First-principles data

* rhombohedral MgV2N4 [R-3m, no. 166]: r²SCAN+rVV10 conventional cell volume (hexagonal axes, 21 atoms) 249.1 Å³
* antifluorite magnesium silicide: PBEsol conventional cell volume (Z = 4) 253.0 Å³
* tetragonal ScAg2Ga2 [I4/mmm, no. 139]: r²SCAN conventional cell volume 184.5 Å³, number of atoms in the cell 10
* rocksalt sodium hydride: PBEsol+D3 conventional cell volume 106.1 Å³, number of formula units Z 4, volume per atom 13.26 Å³